Calculated properties

formula  space group  system  method  result
Ni9Sn2Zr  No. 123  119Sn Mössbauer parameters  r2SCAN  δ(Sn) relative to CaSnO3 or SnO2 1.39 mm/s; nuclear quadrupole splitting of Sn -0.04 mm/s; Vzz(Sn) 0.44 ×10²¹ V/m²; ηQ(Sn) 0.00
Sc10Sn3Te3  P-62m  119Sn Mössbauer spectrum  r2SCAN  δ(Sn) relative to CaSnO3 or SnO2 1.76 mm/s; nuclear quadrupole splitting of Sn -0.76 mm/s; Vzz(Sn) 8.91 ×10²¹ V/m²; ηQ(Sn) 0.41
SnTiZr  No. 129  119Sn Mössbauer parameters  r2SCAN  δ(Sn) relative to CaSnO3 or SnO2 1.66 mm/s; nuclear quadrupole splitting of Sn 0.19 mm/s; Vzz(Sn) -2.29 ×10²¹ V/m²; ηQ(Sn) 0.00
B2S4Sn  No. 14  119Sn Mössbauer parameters  r2SCAN  δ(Sn) relative to CaSnO3 or SnO2 3.88 mm/s; nuclear quadrupole splitting of Sn -0.82 mm/s; Vzz(Sn) 9.22 ×10²¹ V/m²; ηQ(Sn) 0.66
S2SnTl2  No. 14  119Sn Mössbauer parameters  r²SCAN+rVV10  δ(Sn) relative to CaSnO3 or SnO2 2.99 mm/s; nuclear quadrupole splitting of Sn 1.27 mm/s; Vzz(Sn) -15.3 ×10²¹ V/m²; ηQ(Sn) 0.08
In2NiSn4Sr2  No. 139  119Sn Mössbauer parameters  r2SCAN  δ(Sn) relative to CaSnO3 or SnO2 2.38 mm/s; nuclear quadrupole splitting of Sn 0.43 mm/s; Vzz(Sn) -4.96 ×10²¹ V/m²; ηQ(Sn) 0.52
Ru2SnZn  No. 225  119Sn Mössbauer parameters  r2SCAN  δ(Sn) relative to CaSnO3 or SnO2 1.22 mm/s; nuclear quadrupole splitting of Sn 0.00 mm/s
Sc5SnTe5  No. 12  119Sn Mössbauer parameters  r²SCAN+rVV10  δ(Sn) relative to CaSnO3 or SnO2 1.89 mm/s; nuclear quadrupole splitting of Sn -0.26 mm/s; Vzz(Sn) 3.09 ×10²¹ V/m²; ηQ(Sn) 0.19
Bi2CuS5Sn  No. 36  119Sn Mössbauer parameters  r2SCAN  δ(Sn) relative to CaSnO3 or SnO2 2.79 mm/s; nuclear quadrupole splitting of Sn -0.27 mm/s; Vzz(Sn) 3.22 ×10²¹ V/m²; ηQ(Sn) 0.36
BaSnP2  I-42d  119Sn Mössbauer spectrum  r²SCAN+rVV10  δ(Sn) relative to CaSnO3 or SnO2 1.55 mm/s; nuclear quadrupole splitting of Sn -0.84 mm/s; Vzz(Sn) 10.2 ×10²¹ V/m²; ηQ(Sn) 0.00
Ba2Pd4Ga3Sn  P-4m2  119Sn Mössbauer spectrum  r2SCAN  δ(Sn) relative to CaSnO3 or SnO2 1.98 mm/s; nuclear quadrupole splitting of Sn 0.95 mm/s; Vzz(Sn) -11.5 ×10²¹ V/m²; ηQ(Sn) 0.00
CoNiSnZr  No. 216  119Sn Mössbauer parameters  r2SCAN  δ(Sn) relative to CaSnO3 or SnO2 1.23 mm/s; nuclear quadrupole splitting of Sn 0.13 mm/s; Vzz(Sn) -1.56 ×10²¹ V/m²; ηQ(Sn) 0.00
ZnSnF6 (zinc hexafluorostannate)  No. 225  119Sn Mössbauer parameters  r2SCAN  δ(Sn) relative to CaSnO3 or SnO2 -0.39 mm/s; nuclear quadrupole splitting of Sn 0.00 mm/s
Ga3In3Sn  No. 176  119Sn Mössbauer parameters  r2SCAN  δ(Sn) relative to CaSnO3 or SnO2 2.81 mm/s
Ru3SnTi2  No. 123  119Sn Mössbauer parameters  r2SCAN  δ(Sn) relative to CaSnO3 or SnO2 1.21 mm/s; nuclear quadrupole splitting of Sn 0.65 mm/s; Vzz(Sn) -7.79 ×10²¹ V/m²; ηQ(Sn) 0.00
Mg4GaSn4  I4/mmm  119Sn Mössbauer spectrum  r2SCAN  δ(Sn) relative to CaSnO3 or SnO2 2.59 mm/s; nuclear quadrupole splitting of Sn -0.62 mm/s; Vzz(Sn) 7.02 ×10²¹ V/m²; ηQ(Sn) 0.59
Br9Cs3GeSn2  No. 164  119Sn Mössbauer parameters  r²SCAN+rVV10  δ(Sn) relative to CaSnO3 or SnO2 3.97 mm/s; nuclear quadrupole splitting of Sn 0.01 mm/s; Vzz(Sn) -0.091 ×10²¹ V/m²; ηQ(Sn) 0.00
CdCu2SSnTe3  No. 8  119Sn Mössbauer parameters  r²SCAN+rVV10  δ(Sn) relative to CaSnO3 or SnO2 2.00 mm/s; nuclear quadrupole splitting of Sn -0.31 mm/s; Vzz(Sn) 3.73 ×10²¹ V/m²; ηQ(Sn) 0.02
Se4SnY5  No. 87  119Sn Mössbauer parameters  r²SCAN+rVV10  δ(Sn) relative to CaSnO3 or SnO2 1.87 mm/s; nuclear quadrupole splitting of Sn -0.17 mm/s; Vzz(Sn) 2.08 ×10²¹ V/m²; ηQ(Sn) 0.00
AgLa3Sn  No. 12  119Sn Mössbauer parameters  r2SCAN  δ(Sn) relative to CaSnO3 or SnO2 1.92 mm/s; nuclear quadrupole splitting of Sn -0.97 mm/s